Computed values

Task: estimate the PBEsol, harmonic, at constant volume result for SbSiTe3 (R-3, #148) (element: Sb).
Answer: harmonic heat capacity at 298 K by PBEsol 118.0 J/(mol K)

Q: What does PBEsol, harmonic, at constant volume give for double perovskite Cs2NaBiF6 (element: F)?
A: The harmonic heat capacity at 298 K by PBEsol is 234 J/(mol K).

Q: What does PBEsol, harmonic, at constant volume give for Sr2Cd6In (P-3m1, #164) (element: Sr)?
A: The harmonic heat capacity at 298 K by PBEsol is 220.5 J/(mol K).

Q: What does PBEsol, harmonic, at constant volume give for chromium diboride (CrB2) (R-3m, #166)?
A: The harmonic heat capacity at 298 K by PBEsol is 44.1 J/(mol K).
In experiments on CrB2 (P6/mmm), the heat capacity is 53.64 J/(mol K) (298.15 K).

Q: What does PBEsol, harmonic, at constant volume give for Zr5C4N (R-3m, #166)?
A: The harmonic heat capacity at 298 K by PBEsol is 188 J/(mol K).